We ran DFT-r2SCAN on Ti₂RhIr [Fm3̄m] and found that its sizes of spin moments (with spin-orbit coupling, Rh) is 0.38 μB.
When Ba₃Cu₂PuO₉ [C2/m] is calculated with DFT-r2SCAN, the sizes of spin moments (with spin-orbit coupling, Cu) is 0.58 μB and the sizes of spin moments (with spin-orbit coupling, Pu) is 1.20 μB.
We ran r2SCAN+rVV10 on EuHAt [P4/nmm] and found that its sizes of spin moments (with spin-orbit coupling, Eu) is 6.68 μB and its net spin moment (with spin-orbit coupling) is 6.98 μB per formula unit.
We ran r2SCAN+U on RbKNpO₄ [I4mm] and found that its sizes of spin moments (with spin-orbit coupling, Np) is 0.90 μB.
We ran DFT-r2SCAN on TaNb₆Ni₆ [R3̄m] and found that its sizes of spin moments (with spin-orbit coupling, Ni) is 0.23 μB and its net spin moment (with spin-orbit coupling) is 1.60 μB per formula unit.
We ran r2SCAN+U on Sr₃Sn₂MoO₉ [C2/m] and found that its sizes of spin moments (with spin-orbit coupling, Mo) is 1.08 μB.
We ran DFT-r2SCAN on WNi₄Ru [F4̄3m] and found that its sizes of spin moments (with spin-orbit coupling, Ni) is 0.44 μB, its sizes of spin moments (with spin-orbit coupling, Ru) is 0.52 μB and its net spin moment (with spin-orbit coupling) is 1.96 μB per formula unit.
We ran r2SCAN+U on Ag3PuBr2F6 [C2/m] and found that its sizes of spin moments (with spin-orbit coupling, Pu) is 2.62 μB and its net spin moment (with spin-orbit coupling) is 2.85 μB per formula unit.